DFT results

## Mn2CdZn (space group P4/mmm)
PBE results
remark: another spin order may be lower
total spin moment: 6.46 μB per formula unit

## Au3Sn2Si3P6 (space group I-43m)
r²SCAN results
M_tot per f.u.: 0.00 μB

## RbNiCrF6 (space group Imma)
PBE+U results
total spin moment per formula unit: 0.00 μB

## Ni4TeSe3 (space group Pmm2)
r²SCAN results
total spin moment: 0.00 μB/formula unit

## Mo3Fe3GaGe (space group Pm)
PBE results
remark: another spin order may be lower
magnetic moment: 6.22 μB per formula unit

## SrCuTeO6 (space group P-31m)
PBEsol+SOC results
remark: another spin order may be lower
M_tot per f.u.: 0.54 μB

## Ag5Br5Cl2 (space group P-1)
r²SCAN+rVV10 results
magnetic moment: 0.98 μB per formula unit

## CaMnO3 (space group Pnma)
LDA results
remark: not the ground state
magnetic moment: 3.0 μB/formula unit

## Sc3NiPt2 (space group P-3m1)
r²SCAN results
total spin moment per formula unit: 0.00 μB

## Li2MgSiO4 (space group Pc)
PBEsol results
net magnetic moment: 0.00 μB/formula unit

## LaCdSb2 (space group P4/nmm)
r²SCAN+rVV10 results
net magnetic moment: 0.00 μB per formula unit

## MgGe(BO3)2 (space group R-3)
r²SCAN results
total spin moment: 0.00 μB per formula unit

## trirutile cobalt antimonate
rVV10 results
remark: in its own antiferromagnetic order
total magnetic moment: 0.00 μB per formula unit

## BaNiP2 (space group Cmcm)
r²SCAN results
total magnetic moment: 0.00 μB/formula unit

## CaMgHg2 (space group Fm-3m)
r²SCAN results
magnetic moment: 0.00 μB per formula unit

## ZrBe2As (space group P4/nmm)
r²SCAN results
magnetic moment: 0.00 μB/formula unit